Calculated properties

crystal; space group; system; functional; remark; result; experimental value
LiY3SiS7; P63; -; r2SCAN; -; "density 3.64 g/cm³; cohesive energy 5.19 eV/atom"; -
C8H10FNO4; C2; -; r²SCAN+rVV10; -; "electron mass (along a) 1.8 m_e; electron mass (along b) 5.2 m_e"; -
BaGaSb; P3m1; -; r²SCAN+rVV10 shifted to the HSE06 gap; -; "refractive index at long wavelengths 4.44; electronic permittivity 19.7; refractive index at 589 nm 4.09; birefringence at long wavelengths 0.931; birefringence at 589 nm 0.627; onset of direct absorption at 1 per μm 0.86 eV"; -
Hf4Nb2Al3C3; C2/c; -; r2SCAN; -; "electrons per atom (filled shells, C 2p) 3.2; band centre from the Fermi level (filled shells, C 2p) -3.85 eV"; -
Fe2IrGa; F-43m; -; r²SCAN+rVV10; -; formation energy -0.26 eV per atom; -
D023 HfAl3; I4/mmm; -; PBEsol+SOC; -; "resistivity rise at 300 K 0.39 % per K; resistivity at 77 K 1.3 μΩ cm; resistivity of 8nm wire along best of three axes at 300 K 28 μΩ cm; current weighted mean free path at 300 K 16 nm; Drude lifetime at 300 K 20 fs; electronic thermal conductivity by Wiedemann Franz at 300 K 62 W/(m K)"; -
ordered Zr2Si0.5Ge0.5; Imma; -; HSE06; -; calculated band gap 0.00 eV; -
PtS2; R-3m; isolated sheet, 1 layer; G0W0+BSE; -; "binding energy of the lowest direct exciton 0.725 eV; energy of the lowest bright exciton 2.790 eV"; -
monolayer PtSe2 on As(0001); -; -; r²SCAN+rVV10 with HSE06 band edges; this method failed a lab check: a barrier's change between two contacts, against spectra; "electron barrier 0.361 eV; hole barrier 1.38 eV"; -
MgZnSi; F-43m; on the lattice of MgZnGa; r2SCAN; -; "lowest optical phonon at the zone centre (negative if imaginary) 218.7 cm⁻¹; electron-phonon coupling constant λ 0.250; electrons' mean free path at 300 K 14.64 nm"; -
Gd2HfO5; Pnma; -; HSE06; -; "electronic permittivity 3.75; refractive index 1.94; birefringence 0.020; reflectance below the gap 0.102; electronic polarisability 13.4 Å³ per formula unit"; -
pyrite-type MgTe2; Pa-3; -; r2SCAN; -; magnetic moment 0.00 μB per atom; -
Ti3GaN; Cmcm; -; r2SCAN; -; "root mean square Fermi speed 0.36 ×10⁶ m/s; coupling weighted logarithmic mean phonon energy 27 meV; coupling weighted root mean square phonon energy 33 meV; lambda times mean square phonon energy 410 meV²; phonon energy below which half of lambda lies 29 meV; highest phonon energy 74 meV"; -
Rb3Tb3ZrS8; R-3m; -; r²SCAN+rVV10 shifted to the HSE06 gap; 4f levels left out; "calculated onset above band gap 0.30 eV; onset of direct absorption at 10 per μm 3.51 eV; direct absorption at 589 nm 0.00 per μm; efficiency of an ideal solar cell 0.5 μm thick by direct absorption 4.2 %"; -
HfZrCoAs; P21/m; -; r2SCAN; -; "nearest neighbours (Co–As) 2.44 Å; nearest neighbours (Hf–Co) 2.64 Å; nearest neighbours (Zr–Co) 2.64 Å"; -
baddeleyite (ZrO2); -; fluorine replacing oxygen neighboring chlorine replacing oxygen (FO–ClO); HSE06; the host may rearrange around Cl_O(+3); binding energy (positive if they attract) (Fermi level at the host's own trapped hole's level) -0.44 eV; -
cubic AlP (110)/fergusonite GdNbO4 (010) stack; -; -; r²SCAN+rVV10; -; "work of separation 0.93 J/m²; shortest distance across 1.82 Å; interface dipole 1.25 eV"; -
Ba3CrSn2O9; C2/m; -; r²SCAN+U; -; "elastic constant (C11) 302 GPa; elastic constant (C12) 92.8 GPa; elastic constant (C13) 85.8 GPa; elastic constant (C22) 311 GPa; elastic constant (C23) 88.8 GPa; elastic constant (C33) 312 GPa"; -
Ag4CdGe2S7; Cc; -; r2SCAN; signs depend on the cell's orientation; "ions' part of the Pockels coefficient (r13) -1.42 pm/V; ions' part of the Pockels coefficient (r21) 1.84 pm/V; ions' part of the Pockels coefficient (r51) -1.26 pm/V; ions' part of the Pockels coefficient (r33) 1.10 pm/V; ions' part of the Pockels coefficient (r62) 0.98 pm/V; ions' part of the Pockels coefficient (r11) 0.98 pm/V"; -
rhombohedral BiFeO3; -; +3.6% shear strain between [1-100] and [11-20]; r²SCAN+rVV10; -; magnetic moment 0.00 μB per atom; BiFeO3 (perovskite): saturation moment per atom 0.01 μB (in a saturating field, 5 K, weak ferromagnetism of canted antiferromagnet, epitaxial film, SQUID magnetometry)
ZnHg2BiI3; Pm; -; TPSSh; doubtful: it includes the strain energy of another functional's geometry; energy of mixing from Hg3BiI3 and Zn3BiI3 in the Pm structure 5.931 meV/atom; -
(10-17) Sr2NI surface; R-3m; -; r²SCAN+rVV10; -; surface energy 0.51 J/m²; -
FrTlF3; Fm-3m; -; HSE06; -; "calculated least direct gap 4.03 eV; calculated band gap with spin-orbit coupling 3.42 eV; calculated least direct gap with spin-orbit coupling 4.01 eV"; -
Sc5Rh6In; Immm; -; r2SCAN; -; "plasma frequency 3.21 eV; rms Fermi velocity 5.28 ×10⁵ m/s; resistivity times mean free path 26.8 ×10⁻¹⁶ Ω m²; lowest plasma frequency 3.03 eV; highest plasma frequency 3.44 eV; resistivity times mean free path along best axis 23.7 ×10⁻¹⁶ Ω m²"; -
ordered Zr0.25Ti0.75O2; P2/c; -; HSE06; -; volume 12.0 Å³ per atom; -
Fr2AgAuS2; C2/m; -; HSE06; -; calculated band gap 2.62 eV; -
AlTiO3; P1; -; r²SCAN+U; -; magnetic moment 0.00 μB per atom; -
SrIn2Bi; P4/mmm; -; r²SCAN+rVV10; -; resistivity times mean free path along worst axis 15.5 ×10⁻¹⁶ Ω m²; -
Sc2NiCu; P4/mmm; -; r2SCAN; -; "field gradient Vzz (Sc) -0.06 ×10²¹ V/m²; field gradient's asymmetry (Sc) 0.00; quadrupole coupling size (Sc) 0.304 MHz; highest NQR line (Sc) 0.065 MHz; field gradient Vzz (Ni) 0.12 ×10²¹ V/m²; field gradient's asymmetry (Ni) 0.00"; -
LiSnBr3; Cmc21; -; r²SCAN+rVV10; -; calculated band gap 3.07 eV; -
Zn3HgSe4; Amm2; -; vdW-DF3-opt2; -; volume 25.7 Å³ per atom; -
C8H10Br3Cu2NO2; P-1; -; r²SCAN+rVV10 shifted to the HSE06 gap; -; "refractive index at long wavelengths 1.89; electronic permittivity 3.56; refractive index at 589 nm 1.92; birefringence at long wavelengths 0.185; birefringence at 589 nm 0.205; onset of direct absorption at 1 per μm 1.40 eV"; -